Hf$_{5}$Al$_{3}$N [P6$_{3}$/mcm, hexagonal], (11-20)-oriented surface / DFT-r2SCAN / surface energy γ 2.1 J m⁻²